Simulation summary

We ran r²SCAN on CaRuSi [P4/nmm, no. 129] and found that its wavelength (dip in reflectance) is 630 nm and its reflectance (dip in reflectance) is 39 %.
When Ti₅PtZn₂ [I4/mmm, no. 139] is calculated with r²SCAN, the wavelength (dip in reflectance) is 490 nm and the reflectance (dip in reflectance) is 46 %.
When SrZn₂Al [Pnma, no. 62] is calculated with r²SCAN, the wavelength (dip in reflectance) is 740 nm and the reflectance (dip in reflectance) is 54 %.
We ran r²SCAN on CaCu₂Si [Cmcm, no. 63] and found that its wavelength (dip in reflectance) is 570 nm and its reflectance (dip in reflectance) is 37 %.